According to r2SCAN, BaCuTeO6 (space group P312, trigonal) has a specific heat c_v at 298 K of 0.403 J/(g K).
According to r2SCAN+rVV10, BiGa2AlSe6 (space group C2/c, monoclinic) has a specific heat c_v at 298 K of 0.276 J/(g K).
At the r2SCAN+rVV10 level, C14H14MnN2O5S2 (space group C2/c, monoclinic) shows a specific heat c_v at 298 K of 0.960 J/(g K).
At the r2SCAN+U level, GaVF6 (space group R-3, rhombohedral) shows a specific heat c_v at 298 K of 0.691 J/(g K).
According to r2SCAN+rVV10, Rb2MoS4 (rubidium tetrathiomolybdate) (space group Pnma, orthorhombic) has a specific heat c_v at 298 K of 0.402 J/(g K).
According to r2SCAN+rVV10, Ca3PCl3 (space group Pm-3m) has a specific heat c_v at 298 K of 0.634 J/(g K).
According to r2SCAN+U, Ba5Nd8Mn4O21 (space group I4/m, tetragonal) has a specific heat c_v at 298 K of 0.341 J/(g K).
According to r2SCAN+U, MnIn(BO3)2 (space group P-1, triclinic) has a specific heat c_v at 298 K of 0.543 J/(g K).
According to r2SCAN+rVV10, Y2ScIn3Se6 (space group C2/m, monoclinic) has a specific heat c_v at 298 K of 0.279 J/(g K).
At the r2SCAN level, AgCuF6 (space group P312, trigonal) shows a specific heat c_v at 298 K of 0.586 J/(g K).
According to r2SCAN+rVV10, Mg2MnTe3 (space group Cc) has a specific heat c_v at 298 K of 0.291 J/(g K).
At the r2SCAN+rVV10 level, C6H8CdCl2N2 (space group P21/m, monoclinic) shows a specific heat c_v at 298 K of 0.700 J/(g K).
According to r2SCAN+rVV10, Sr3AlP3 (space group Pnma) has a specific heat c_v at 298 K of 0.421 J/(g K).
According to r2SCAN, CaBi2HfO6 (space group R3, rhombohedral) has a specific heat c_v at 298 K of 0.283 J/(g K).
At the r2SCAN level, AlAsTe (space group Pca21) shows a specific heat c_v at 298 K of 0.304 J/(g K).
At the r2SCAN+rVV10 level, K4ZnAs2 (space group R-3m, rhombohedral) shows a specific heat c_v at 298 K of 0.456 J/(g K).
According to r2SCAN, CsSO3F (cesium fluorosulfate) (space group P21/c, monoclinic) has a specific heat c_v at 298 K of 0.459 J/(g K).
According to r2SCAN+U, Mn2Fe(PO4)3 (space group C2/c) has a specific heat c_v at 298 K of 0.657 J/(g K).
At the r2SCAN level, wurtzite GaP (space group P63mc) shows a specific heat c_v at 298 K of 0.431 J/(g K).
According to r2SCAN, CaZr4(PO4)6 (calcium zirconium phosphate) (space group R-3, rhombohedral) has a specific heat c_v at 298 K of 0.587 J/(g K).
At the r2SCAN level, Ca2LaNbO6 (space group Pc, monoclinic) shows a specific heat c_v at 298 K of 0.494 J/(g K).
At the r2SCAN+U level, AgNiAlF6 (space group P-31c, trigonal) shows a specific heat c_v at 298 K of 0.595 J/(g K).
According to r2SCAN+rVV10, ZnMnTe2 (space group R3m, rhombohedral) has a specific heat c_v at 298 K of 0.256 J/(g K).
According to r2SCAN, Zn2BeO3 (space group Imm2, orthorhombic) has a specific heat c_v at 298 K of 0.569 J/(g K).